compound; space group; functional; result
BaSi6N8; #44; r2SCAN; "1D u_rms(Ba) at 0 K 0.038 angstrom; 1D u_rms(Si) at 0 K 0.039 angstrom; 1D u_rms(N) at 0 K 0.051 angstrom"
Ba6Au3Sb; #11; r2SCAN; "plasma frequency 1.29 eV; r.m.s. Fermi speed 2.16 ×10⁵ m/s; ρ0 × λ 68.7 ×10⁻¹⁶ Ω m²; minimum unscreened plasma frequency 1.15 eV; max. plasma freq. 1.48 eV; ρλ product along the best axis 53.7 ×10⁻¹⁶ Ω m²"